formula & symmetry & system & theory & remark & result \\
\hline
CaMg2Br6 & C2/m & - & r2SCAN+rVV10 & - & mean Bader charge (Ca) 1.54 e; mean Bader charge (Mg) 1.71 e; mean Bader charge (Br) -0.83 e \\
ordered ZnTe0.5Se0.5 & P3m1 & point defect Te(Zn), Wyckoff position 1b at (1/3, 2/3, 0.47) & DD-RSH-CAM & - & transition level above valence band (+2/+1) 0.35 eV; transition level below conduction band (+2/+1) 1.62 eV; transition level above valence band (+1/0) 0.76 eV; transition level below conduction band (+1/0) 1.21 eV; transition level above valence band (0/-1) 1.37 eV; transition level below conduction band (0/-1) 0.59 eV \\
V2Co3Ni3 & Pmmm & - & r2SCAN & - & elastic constant (C44) 160 GPa; elastic constant (C55) 160 GPa; elastic constant (C66) 169 GPa \\
Al2VCl8 & C2/c & - & HSE06 & - & computed band gap 4.62 eV \\
SrAg4In2Al & R-3m & - & r2SCAN & - & reflectance (450 nm) 68 %; reflectance (550 nm) 65 %; reflectance (633 nm) 68 %; reflectance (650 nm) 69 % \\
Rb2NbBr6 & Fm-3m & - & rSCAN & - & formation energy -1.61 eV/atom \\
V2AlC(10-10)/IrSi(010) interface & - & - & r2SCAN+rVV10 & - & work of separation 2.69 J/m²; shortest distance across 2.43 Å; contact potential -0.596 eV \\
Mg3Ru2 & P4132 & (110) face, terminated by a half layer of Mg over Mg, 2 Mg and 2 Ru & r2SCAN & - & surface energy 1.40 J/m2 \\
Rb3MnIn3Br8 & R-3m & - & r2SCAN+U+rVV10 & - & energy above hull 76 meV/atom; density 3.71 g/cm³ \\
FeSi-type RuSi & P213 & (100) surface, ending in Ru over Si, from the bulk band edges & HSE06 & - & surface electron affinity 3.95 eV \\
Bi3AsS3 & P21/m & - & r2SCAN+SOC & The undoped crystal's own electrons and holes change the coefficient by 10 μV/K or more up to 10¹⁹ per cm³ at 300 K, up to 10²⁰ at 600 K and up to 10²⁰ at 900 K, and the second set's often at heavier doping and lower temperature too. Those values hang on the gap, and on giving electrons and holes the same relaxation time. r2SCAN usually makes a gap too narrow. HSE06 gives these bands a gap of 0.05 eV & undoped conductivity over relaxation time (best conducting, 300 K) 1.8 ×10¹⁸ per Ω m s; undoped conductivity over relaxation time (best conducting, 600 K) 6.7 ×10¹⁸ per Ω m s; undoped conductivity over relaxation time (best conducting, 900 K) 13 ×10¹⁸ per Ω m s; undoped conductivity over relaxation time (second, 300 K) 1.1 ×10¹⁸ per Ω m s; undoped conductivity over relaxation time (second, 600 K) 4.0 ×10¹⁸ per Ω m s; undoped conductivity over relaxation time (second, 900 K) 8.4 ×10¹⁸ per Ω m s \\
Sr4O3 & P-43m & - & PBEsol & doubtful: two programs disagree under PBEsol & highest zone-centre vibration of the computed cell 358.1 cm⁻¹ \\